{"formula": "CsMn₂GaO₆", "sg": "Cmcm", "xc": "r2SCAN+U", "unit-cell volume [Å³]": 618.8, "number of formula units Z": 4}
{"formula": "Pt₅ZnSi", "sg": "P4/mmm", "xc": "PET-OMat-S (machine-learned potential)", "cell volume (Z = 1) [Å³]": 108.6}